Simulation summary

formula; space group; theory; result
ZrMnB₄ (zirconium manganese boride); #55; DFT-r2SCAN; "mean Bader basin volume (Zr) 11.6 Å³; mean Bader basin volume (Mn) 9.0 Å³; mean Bader basin volume (B) 8.3 Å³"
Mg16PtZn12; Cm; DFT-r2SCAN; "mean Bader basin volume (Mg) 7.4 Å³; mean Bader basin volume (Pt) 38.9 Å³; mean Bader basin volume (Zn) 29.8 Å³"
C₁₅H₁₃NO₂; #2; r2SCAN+rVV10; "mean Bader basin volume (C) 10.3 Å³; mean Bader basin volume (H) 6.3 Å³; mean Bader basin volume (O) 16.8 Å³; mean Bader basin volume (N) 7.1 Å³"
Ti₂NbSnN (titanium niobium tin nitride); #63; DFT-r2SCAN; "mean Bader basin volume (Ti) 10.9 Å³; mean Bader basin volume (Nb) 16.8 Å³; mean Bader basin volume (Sn) 26.6 Å³; mean Bader basin volume (N) 11.0 Å³"
EuLuSi₄N₇; #186; DFT-r2SCAN; "mean Bader basin volume (Eu) 18.5 Å³; mean Bader basin volume (Lu) 11.5 Å³; mean Bader basin volume (Si) 3.3 Å³; mean Bader basin volume (N) 15.2 Å³"
BaZnSb2; Pnma; r2SCAN+rVV10; "mean Bader basin volume (Ba) 28.2 Å³; mean Bader basin volume (Zn) 17.0 Å³; mean Bader basin volume (Sb) 37.4 Å³"
MgF₂·2H₂O; #12; r2SCAN+rVV10; "mean Bader basin volume (Mg) 4.5 Å³; mean Bader basin volume (O) 16.1 Å³; mean Bader basin volume (H) 1.6 Å³; mean Bader basin volume (F) 14.4 Å³"
Mn₂FeGe (manganese iron germanide); #123; DFT-r2SCAN; "mean Bader basin volume (Mn) 11.7 Å³; mean Bader basin volume (Fe) 12.6 Å³; mean Bader basin volume (Ge) 16.6 Å³"